First-principles data

Task: estimate the DFT-LDA result for GdPt (Pnma).
Answer: spin contribution to the Gd magnetic moment 6.92 μB

Task: estimate the r2SCAN+rVV10 result for a (1 0 0)-oriented surface of PbPr2Se4 (I-42d).
Answer: surface energy γ 0.63 J/m²

Task: estimate the r²SCAN result for ordered Zr0.5Ti2.5Ru2 (P4/mmm).
Answer: Zr 4d PDOS per atom integrated over occupied states 3.4, occupied Zr 4d band center relative to the Fermi level -1.31 eV, Ti 3d PDOS per atom integrated over occupied states 2.8, occupied Ti 3d band center relative to the Fermi level -2.32 eV, Ru 4d PDOS per atom integrated over occupied states 7.4 and occupied Ru 4d band center relative to the Fermi level -2.95 eV

Q: What does r2SCAN+U give for PuMoF6 (C2/m)?
A: The energy separation to the next valence band of the same spin is 0.28 eV.

Q: What does r2SCAN with HSE06 band edges give for a Ta interstitial in Ta2O5 (Cm) (at the chemical potential limit most favorable to the defect) (remark: further charges may be stable)?
A: The energy of formation for net charge +5 with the electron chemical potential at the VBM is -13.33 eV, the energy of formation for net charge +4 with the electron chemical potential at the VBM is -9.66 eV, the energy of formation for net charge +3 with the electron chemical potential at the VBM is -6.04 eV and the energy of formation for net charge +1 with the electron chemical potential at the VBM is 2.14 eV.

Q: What does r2SCAN with HSE06 band edges give for an In monovacancy in Sc4In2O9 (P-3c1)?
A: The emission linewidth at 300 K for electron capture by the -2 charge state is 0.72 eV.

Task: estimate the GGA-PBEsol result for Nb2Co5NiAl4 (I4/mmm).
Answer: theoretical band gap E_g 0.00 eV

Task: estimate the r2SCAN+rVV10 shifted to the HSE06 gap result for K2MgSnSe4 (I-42m).
Answer: n_∞ 2.28, high-frequency dielectric constant 5.20, RI at 589 nm 2.43, double refraction at long wavelengths 0.165, birefringence value (Δn) at λ = 589 nm 0.198 and V_d 10

Task: estimate the r²SCAN result for Ba3Lu2O5F2 (I4/mmm).
Answer: average Bader charge of Ba 1.57 e, average Bader charge of Lu 2.14 e, average Bader charge of O -1.45 e and average Bader charge of F -0.88 e

Q: What does HSE06+SOC give for electrons in the conduction band of Ba3Hf2S7 (I4/mmm)?
A: The maximum PF/τ at 300 K with a Seebeck coefficient of at least 100 μV/K in magnitude is 5.4 ×10¹⁰ W/(m K² s).

Task: estimate the GGA-PBEsol result for CaNi2Ge2 (I4/mmm).
Answer: D_calc 6.25 g/cc, E_hull (compound itself excluded from the hull) -38 meV/atom and density of states at the Fermi level 0.61 per eV per atom

Task: estimate the r2SCAN+rVV10 result for amorphous B37H32C31 at 2.208 g/cm³ (remark: a learned potential made the glass; the glass is under strong stress).
Answer: dielectric constant (electronic part) 9.09 and static dielectric constant ε_0 13.2